Computed values

* CrCaKBr6 (P-31c): r2SCAN+U+rVV10 avg. Bader vol. (K) 21.8 Å3, avg. Bader vol. (Ca) 13.8 Å3, avg. Bader vol. (Cr) 10.3 Å3, avg. Bader vol. (Br) 40.1 Å3